| Compound | Space group | Functional | ΔHf [eV per atom] |
|---|---|---|---|
| MgInTeI | R3m, rhombohedral | r2SCAN+rVV10 | -0.70 |